[PET-OMAD-S (machine-learned potential)] BaTaS3 (space group P6_3/mmc): volume of the unit cell (10 atoms) = 226.1 Å³
[r2SCAN] LiCoAs (space group F-43m): volume of the conventional unit cell = 187.4 Å³, number of formula units Z = 4
[rigid-ion Morse (force field)] monoclinic ZrO2 (space group P2_1/c): conventional cell volume = 141.6 Å³, number of atoms in the cell = 12, volume per atom = 11.80 Å³
[r2SCAN] Mn5PtGa2O12 (space group Immm): unit cell volume = 395.2 Å³, number of atoms in the cell = 40, volume per atom = 9.880 Å³
[r2SCAN] Pd9Tl2Sb (space group I4mm): unit cell volume = 395.3 Å³, number of atoms in the cell = 24, volume per atom = 16.47 Å³
[rev-vdW-DF2] CF5NS2 (space group P-1) (remark: doubtful: two programs disagree under rev-vdW-DF2): cell volume V (18 atoms) = 263.7 Å³
[PET-MAD-S 1.6 (machine-learned potential)] ZnB2CSi (space group Pmn2_1) (remark: doubtful: it relaxed to a cell whose proportions differ from the given one's by over 8%): volume of the unit cell (Z = 2) = 125.2 Å³, volume per atom = 12.52 Å³
[PBEsol] NbNi9In2 (space group P4/mmm): unit cell volume (Z = 1) = 147.0 Å³, volume per atom = 12.25 Å³